formula  symmetry  system  functional  Os Mössbauer isomer shift with respect to the ¹⁸⁹Ir source [mm/s]
BaMg$_{2}$OsH$_{8}$  P4$_{2}$/mmc, tetragonal  189Os Mössbauer effect  r2SCAN meta-GGA  0.27